DFT results

Task: estimate the r²SCAN+SOC result for magnesium mercury sulfide (MgHgS2) in P3m1 (remark: The undoped crystal's own electrons and holes change the coefficient by 10 μV/K or more up to 10¹⁸ per cm³ at 900 K, and the second set's often at heavier doping and lower temperature too. Those values hang on the gap, and on giving electrons and holes the same relaxation time. r2SCAN usually makes a gap too narrow. HSE06 gives these bands a gap of 1.72 eV).
Answer: undoped carriers of each sign (600 K) 5.2e+14 per cm³ and undoped carriers of each sign (900 K) 4e+16 per cm³